First-principles data

[r2SCAN meta-GGA] AlCu2Ca (R-3m, No. 166): cell volume V (hexagonal axes, 12 atoms) = 231.1 Å³, volume per atom = 19.26 Å³
[SevenNet-l3i5 (machine-learned potential)] InCdAg (Fmmm, No. 69): cell volume V = 539.6 Å³, number of formula units Z = 8, volume per atom = 22.49 Å³